| Crystal | Space group | System | Theory | Remark | Result |
|---|---|---|---|---|---|
| orthorhombic RuPtO4 | #65 | - | HSE06 hybrid DFT | doubtful: the run may have ended in a false, metastable or unconverged electronic or spin state | electronic DOS in a window of about ±0.2 eV centered on the Fermi energy 0.211 states/eV per atom |
| orthorhombic Co2Pt2Ni | #44 | -2.25% biaxial strain in the (001) plane | r2SCAN meta-GGA | - | electronic DOS in a window of about ±0.2 eV centered on the Fermi energy 0.885 states/eV per atom; spin polarisation in the vicinity of the Fermi level -66.89 %; largest single-site spin moment (m_max) 2.015 μB |
| tetragonal indium monoselenide | #139 | +0.5% biaxial strain in the (001) plane | r2SCAN meta-GGA | - | electronic DOS in a window of about ±0.2 eV centered on the Fermi energy 0.048 states/eV per atom; strain energy E_s 0.300 meV per atom; ⟨σ_∥⟩ (tension positive) 0.522 GPa |
| ZrGa2In | P4/mmm | - | HSE06 hybrid DFT | - | electronic DOS in a window of about ±0.2 eV centered on the Fermi energy 0.435 states/eV per atom |